Simulation summary

Crystal; Space group; System; Theory; Remark; Relative change in the (001) interplanar spacing [%]
AgNi₂VS₄; P-42m, No. 111; -1% equibiaxial strain in (001); DFT (PBEsol); -; 0.644
Rh₆CuNiAl₄; I4/mmm, No. 139; -1.2% equibiaxial strain in (001); DFT (PBEsol); -; 1.418
Mn3N2; I4/mmm; +2% biaxial strain in the (001) plane; DFT (PBEsol); not the ground state; -1.295